First-principles data

crystal, space group, method, result
HfFeCo, No. 74, r2SCAN meta-GGA, E above hull 49 meV/atom; E_coh per atom 5.52 eV/atom; D(EF) 0.62 per eV per atom; band-structure Sommerfeld coefficient γ_band 4.38 mJ/(mol K²); density ρ 11.54 g/cm³; E_form (SOC) -0.273 eV/atom
Ca2MnRh4As3, No. 115, r2SCAN meta-GGA, E above hull 24 meV/atom; E_coh per atom 4.61 eV/atom; D(EF) 0.44 per eV per atom; band-structure Sommerfeld coefficient γ_band 10.4 mJ/(mol K²); density ρ 7.28 g/cm³
AlGe, No. 2, r2SCAN meta-GGA, E above hull 51 meV/atom; E_coh per atom 3.68 eV/atom; D(EF) 0.02 per eV per atom; band-structure Sommerfeld coefficient γ_band 0.10 mJ/(mol K²); density ρ 3.91 g/cm³
Hf4CoSi, No. 97, r2SCAN meta-GGA, E above hull 82 meV/atom; E_coh per atom 6.26 eV/atom; D(EF) 0.65 per eV per atom; band-structure Sommerfeld coefficient γ_band 9.18 mJ/(mol K²); density ρ 12.12 g/cm³; E_form (SOC) -0.456 eV/atom
BaAu2Zn3, No. 12, r2SCAN meta-GGA, E above hull 48 meV/atom; E_coh per atom 2.66 eV/atom; D(EF) 0.33 per eV per atom; band-structure Sommerfeld coefficient γ_band 4.62 mJ/(mol K²); density ρ 9.25 g/cm³; E_form (SOC) -0.457 eV/atom
ScRuRhSi, No. 216, r2SCAN meta-GGA, E above hull 0.0 meV/atom; E_coh per atom 6.05 eV/atom; D(EF) 0.08 per eV per atom; band-structure Sommerfeld coefficient γ_band 0.72 mJ/(mol K²); density ρ 8.19 g/cm³
ZrNi2Si3, I4/mmm, r2SCAN meta-GGA, E above hull 0.0 meV/atom; E_coh per atom 5.55 eV/atom; D(EF) 0.33 per eV per atom; band-structure Sommerfeld coefficient γ_band 4.62 mJ/(mol K²); density ρ 5.81 g/cm³
Sc3Co8In, P3m1, r2SCAN meta-GGA, E above hull 3 meV/atom; E_coh per atom 4.59 eV/atom; D(EF) 0.91 per eV per atom; band-structure Sommerfeld coefficient γ_band 25.7 mJ/(mol K²); density ρ 7.24 g/cm³